Calculated properties

the study of adsorption in HSE06+D4 (starting from r²SCAN's structures) run on Ti3SiC2 MAX phase (10-10) finished: chlorine adsorption energy E_ads at the HSE06-D4 level = -2.13 eV